Zr2RuAu (P4/mmm)
functional: r²SCAN
field gradient Vzz (Zr): 0.11 ×10²¹ V/m²
field gradient's asymmetry (Zr): 0.00
field gradient's asymmetry (Ru): 0.00

monoclinic Sr6Y2Ga4O15 (#5)
functional: r²SCAN
field gradient Vzz (Y): -5.49 ×10²¹ V/m²
field gradient's asymmetry (Y): 0.24

C25H31O2Rh (P1)
functional: r2SCAN+rVV10
field gradient Vzz (Rh): 6.33 ×10²¹ V/m²
field gradient's asymmetry (Rh): 0.11

tetragonal MgFe2Rh4Al (#123)
functional: r²SCAN
field gradient Vzz (Al): 0.01 ×10²¹ V/m²

rhombohedral RbPb2PuO6 (#146)
functional: r2SCAN+U
field gradient Vzz (Rb): 3.95 ×10²¹ V/m²
field gradient's asymmetry (Rb): 0.00
quadrupole coupling size (Rb): 12.8 MHz
highest NQR line (Rb): 6.38 MHz

orthorhombic TlPSeS2 (#71)
functional: r2SCAN+rVV10
field gradient Vzz (S): 17.5 ×10²¹ V/m²
field gradient's asymmetry (S): 0.10
quadrupole coupling size (S): 29.4 MHz
highest NQR line (S): 14.7 MHz

Zr2Cu2Ag (P4/mbm)
functional: r²SCAN
field gradient Vzz (Zr): -5.94 ×10²¹ V/m²
field gradient's asymmetry (Zr): 0.51
quadrupole coupling size (Zr): 25.3 MHz
highest NQR line (Zr): 7.25 MHz
field gradient Vzz (Cu): -1.72 ×10²¹ V/m²
field gradient's asymmetry (Cu): 0.96

monoclinic Sr3AtO7 (#8)
functional: r²SCAN
field gradient Vzz (At): 11.5 ×10²¹ V/m²
field gradient's asymmetry (At): 0.26

tetragonal VRh4Pt3 (#139)
functional: r²SCAN
field gradient Vzz (V): -0.59 ×10²¹ V/m²
field gradient's asymmetry (V): 0.00
quadrupole coupling size (V): 0.739 MHz
highest NQR line (V): 0.158 MHz
field gradient Vzz (Rh): -1.05 ×10²¹ V/m²

triclinic CsTl2(CO3)2 (#2)
functional: r²SCAN
field gradient Vzz (Cs): -7.66 ×10²¹ V/m²
field gradient's asymmetry (Cs): 0.77
quadrupole coupling size (Cs): 0.636 MHz
highest NQR line (Cs): 0.128 MHz
field gradient Vzz (Tl): 16.7 ×10²¹ V/m²
field gradient's asymmetry (Tl): 0.89

trigonal TlPbUBr6 (#163)
functional: r2SCAN+U
field gradient Vzz (Tl): 0.94 ×10²¹ V/m²
field gradient's asymmetry (Tl): 0.00
field gradient Vzz (Pb): 2.02 ×10²¹ V/m²
field gradient's asymmetry (Pb): 0.00
field gradient Vzz (Br): -11.4 ×10²¹ V/m²
field gradient's asymmetry (Br): 0.48

CsSnSbI6 (P312)
functional: r2SCAN+rVV10
field gradient Vzz (Cs): -1.44 ×10²¹ V/m²
field gradient's asymmetry (Cs): 0.00
quadrupole coupling size (Cs): 0.120 MHz
highest NQR line (Cs): 0.026 MHz
field gradient Vzz (Sn): -0.54 ×10²¹ V/m²
field gradient's asymmetry (Sn): 0.00

monoclinic Sc2Ti2O7 (#12)
functional: r²SCAN
field gradient Vzz (Sc): -2.49 ×10²¹ V/m²
field gradient's asymmetry (Sc): 0.84
quadrupole coupling size (Sc): 13.2 MHz
highest NQR line (Sc): 2.62 MHz
field gradient Vzz (Ti): -1.07 ×10²¹ V/m²
field gradient's asymmetry (Ti): 0.07

rhombohedral Ni6PdPt12 (#148)
functional: r²SCAN
field gradient Vzz (Ni): -3.00 ×10²¹ V/m²
quadrupole coupling size (Ni): 11.7 MHz
highest NQR line (Ni): 6.04 MHz
field gradient Vzz (Pd): -1.10 ×10²¹ V/m²
field gradient's asymmetry (Pd): 0.00

Ca2AlSi (Amm2)
functional: r²SCAN
field gradient Vzz (Al): -1.06 ×10²¹ V/m²
field gradient's asymmetry (Al): 0.93
quadrupole coupling size (Al): 3.77 MHz
highest NQR line (Al): 1.01 MHz
field gradient Vzz (Si): 0.37 ×10²¹ V/m²
field gradient's asymmetry (Si): 0.51

orthorhombic Hg3BrF (#44)
functional: r2SCAN+rVV10
field gradient Vzz (Br): -10.2 ×10²¹ V/m²
field gradient's asymmetry (Br): 0.19
quadrupole coupling size (Br): 76.5 MHz
highest NQR line (Br): 38.5 MHz
field gradient Vzz (F): -3.88 ×10²¹ V/m²
field gradient's asymmetry (F): 0.88

Tl2Ni3PtS6 (P-3m1)
functional: r²SCAN
field gradient Vzz (S): -5.58 ×10²¹ V/m²
field gradient's asymmetry (S): 0.56
quadrupole coupling size (S): 9.36 MHz
highest NQR line (S): 4.92 MHz

CaSe2 (Pa-3)
functional: r2SCAN+rVV10
field gradient Vzz (Ca): 0.41 ×10²¹ V/m²
field gradient's asymmetry (Ca): 0.00
quadrupole coupling size (Ca): 0.405 MHz
highest NQR line (Ca): 0.087 MHz
field gradient Vzz (Se): 59.5 ×10²¹ V/m²
field gradient's asymmetry (Se): 0.00

triclinic BaCoP2O7 (#2)
functional: r2SCAN+U
field gradient Vzz (Ba): -6.99 ×10²¹ V/m²
field gradient's asymmetry (Ba): 0.99
quadrupole coupling size (Ba): 39.9 MHz
highest NQR line (Ba): 22.9 MHz
field gradient Vzz (Co): 8.84 ×10²¹ V/m²
field gradient's asymmetry (Co): 0.72

monoclinic CaLaMgNbO6 (#8)
functional: r²SCAN
field gradient Vzz (Nb): -2.23 ×10²¹ V/m²
field gradient's asymmetry (Nb): 0.60
quadrupole coupling size (Nb): 17.3 MHz
highest NQR line (Nb): 2.79 MHz

triclinic GaPO3Se (#1)
functional: r²SCAN
field gradient Vzz (Ga): -5.17 ×10²¹ V/m²
field gradient's asymmetry (Ga): 0.57
quadrupole coupling size (Ga): 21.4 MHz
highest NQR line (Ga): 11.3 MHz
field gradient Vzz (P): 1.05 ×10²¹ V/m²
field gradient's asymmetry (P): 0.81

monoclinic Zn2SnTa2O8 (#15)
functional: r²SCAN
field gradient Vzz (Zn): 7.36 ×10²¹ V/m²
field gradient's asymmetry (Zn): 0.22
quadrupole coupling size (Zn): 21.7 MHz
highest NQR line (Zn): 6.45 MHz
field gradient Vzz (Sn): 1.96 ×10²¹ V/m²
field gradient's asymmetry (Sn): 0.16

tetragonal BaAg2F8 (#97)
functional: r²SCAN
field gradient Vzz (F): 21.2 ×10²¹ V/m²
field gradient's asymmetry (F): 0.03

Hf2FeAg (P4/mmm)
functional: r²SCAN
field gradient Vzz (Ag): -4.46 ×10²¹ V/m²
field gradient's asymmetry (Ag): 0.00

rhombohedral LaCeAl2O6 (#155)
functional: r2SCAN+U
field gradient Vzz (La): 2.86 ×10²¹ V/m²
field gradient's asymmetry (La): 0.86
quadrupole coupling size (La): 14.2 MHz
highest NQR line (La): 2.81 MHz
field gradient Vzz (Al): 0.063 ×10²¹ V/m²
field gradient's asymmetry (Al): 0.31

orthorhombic Rb2NaAlSb2 (#72)
functional: r2SCAN+rVV10
field gradient Vzz (Sb): -15.2 ×10²¹ V/m²
field gradient's asymmetry (Sb): 0.20
quadrupole coupling size (Sb): 199 MHz
highest NQR line (Sb): 59.4 MHz

tetragonal Y2HfAs3 (#139)
functional: r²SCAN
field gradient Vzz (Y): 2.18 ×10²¹ V/m²
field gradient's asymmetry (Y): 0.00
field gradient Vzz (Hf): -16.1 ×10²¹ V/m²
field gradient's asymmetry (Hf): 0.00
quadrupole coupling size (Hf): 1312 MHz
highest NQR line (Hf): 281 MHz

cubic Ti3RhAl2N (#227)
functional: r²SCAN
field gradient Vzz (Al): 0.31 ×10²¹ V/m²
field gradient's asymmetry (Al): 0.00
quadrupole coupling size (Al): 1.10 MHz
highest NQR line (Al): 0.331 MHz
field gradient Vzz (N): -0.44 ×10²¹ V/m²
field gradient's asymmetry (N): 0.00

trigonal CsFeAlH6 (#149)
functional: r²SCAN
field gradient Vzz (Cs): -20.9 ×10²¹ V/m²
field gradient's asymmetry (Cs): 0.00
quadrupole coupling size (Cs): 1.73 MHz
highest NQR line (Cs): 0.371 MHz
field gradient Vzz (Fe): 3.21 ×10²¹ V/m²
field gradient's asymmetry (Fe): 0.00

monoclinic Ca3Pd4Bi2 (#12)
functional: r²SCAN
field gradient Vzz (Bi): -21.1 ×10²¹ V/m²
field gradient's asymmetry (Bi): 0.28
quadrupole coupling size (Bi): 216 MHz
highest NQR line (Bi): 35.7 MHz

monoclinic AlPSe4 (#15)
functional: r2SCAN+rVV10
field gradient Vzz (Al): -0.70 ×10²¹ V/m²
field gradient's asymmetry (Al): 0.68
quadrupole coupling size (Al): 2.46 MHz
highest NQR line (Al): 0.688 MHz
field gradient Vzz (P): 0.59 ×10²¹ V/m²
field gradient's asymmetry (P): 0.28

layered LiRhO2 (R-3m)
functional: r²SCAN
field gradient Vzz (O): -3.51 ×10²¹ V/m²
field gradient's asymmetry (O): 0.00
quadrupole coupling size (O): 2.17 MHz
highest NQR line (O): 0.651 MHz